Task: estimate the r2SCAN result for ScSbTe3 in R3m.
Answer: high-frequency dielectric constant 17.97

Task: estimate the r2SCAN result for AgCuAl2S4 in I-42m.
Answer: high-frequency dielectric constant 5.64, vibrational part of the static dielectric constant 2.13, n 2.38, double refraction 0.095, R (below E_g) 0.166 and α_e 22.9 Å³ per formula unit

Q: What does HSE06+D3 give for BaTi4O9 in Pmmn?
A: The high-frequency dielectric constant is 4.75.

Task: estimate the r2SCAN and r2SCAN+rVV10 result for Y3Au3Bi4 in I-43d.
Answer: high-frequency dielectric constant 29.8, vibrational part of the static dielectric constant 7.86, n 5.46, double refraction 0.000, R (below E_g) 0.477 and α_e 55.0 Å³ per formula unit

Q: What does HSE06 give for AlSnO(BO3) in Pnma?
A: The high-frequency dielectric constant is 3.95, the n is 1.99, the double refraction is 0.163, the R (below E_g) is 0.109 and the α_e is 9.43 Å³ per formula unit.

Measurements on Sr3Al2O6 (phase not stated) find a refractive index of 1.728 (at 589 nm).
Q: What does HSE06 give for Sr3Al2O6 in I4/mmm?
A: The high-frequency dielectric constant is 3.29, the n is 1.81, the double refraction is 0.009, the R (below E_g) is 0.084 and the α_e is 14.7 Å³ per formula unit.

Task: estimate the r2SCAN and r2SCAN+rVV10 result for MgCd4Se5 in R3m.
Answer: high-frequency dielectric constant 5.95, vibrational part of the static dielectric constant 3.10, n 2.44, double refraction 0.023, R (below E_g) 0.175 and α_e 41.5 Å³ per formula unit

Task: estimate the HSE06 result for Ba2NbSbO6 in Pmmn.
Answer: high-frequency dielectric constant 4.47, n 2.11, double refraction 0.208, R (below E_g) 0.128 and α_e 20.8 Å³ per formula unit

Task: estimate the r2SCAN+U and HSE06 result for La2TiVO6 in P21/c.
Answer: high-frequency dielectric constant 6.01, vibrational part of the static dielectric constant 22.6, n 2.45, double refraction 0.015, R (below E_g) 0.177 and α_e 18.6 Å³ per formula unit

Experimentally, CaAl12O19 (P63/mmc) has a refractive index of 1.7 (single crystal, approximate, 1-2% Nd).
Task: estimate the r2SCAN result for CaAl12O19 in P63/mmc (remark: has imaginary modes).
Answer: high-frequency dielectric constant 3.08, n 1.76, double refraction 0.004, R (below E_g) 0.075, α_e 28.6 Å³ per formula unit and ω_LO,max 926 cm⁻¹

Task: estimate the r2SCAN result for Ca2P2S6 in P21/c.
Answer: high-frequency dielectric constant 4.95, vibrational part of the static dielectric constant 5.10, n 2.23, double refraction 0.029, R (below E_g) 0.144 and α_e 30.1 Å³ per formula unit

Task: estimate the HSE06 result for AgFe(SeO4)2 in C2/m.
Answer: high-frequency dielectric constant 3.46, n 1.86, double refraction 0.063, R (below E_g) 0.091 and α_e 17.7 Å³ per formula unit

Measurements on Sc2Si2O7 (C2/m) find a refractive index of 1.756 (thortveitite, single crystal, at 589 nm, least principal value).
Task: estimate the HSE06 result for thortveitite (Sc2Si2O7).
Answer: high-frequency dielectric constant 3.16, n 1.78, double refraction 0.064, R (below E_g) 0.078 and α_e 12.6 Å³ per formula unit

Task: estimate the r2SCAN result for YCuS2 in P212121.
Answer: high-frequency dielectric constant 7.80, vibrational part of the static dielectric constant 8.76, n 2.79, double refraction 0.201, R (below E_g) 0.223 and α_e 13.3 Å³ per formula unit

Task: estimate the r2SCAN result for ZnAs2 in I4122.
Answer: high-frequency dielectric constant 14.3, vibrational part of the static dielectric constant 5.63, n 3.78, double refraction 0.173, R (below E_g) 0.338 and α_e 12.5 Å³ per formula unit

Q: What does r2SCAN+U and HSE06 give for Ba4SrMn2O9 in P321?
A: The high-frequency dielectric constant is 4.27, the vibrational part of the static dielectric constant is 11.7, the n is 2.07, the double refraction is 0.115, the R (below E_g) is 0.121 and the α_e is 31.0 Å³ per formula unit.